{"formula": "Cl8S", "sg": "#1", "xc": "HSE06+D3", "atomic volume [Å³ per atom]": 29.2}
{"formula": "Al2K2O7Sb2", "sg": "#166", "xc": "GGA-PBEsol", "magnetization M [μ_B/atom]": 0.00}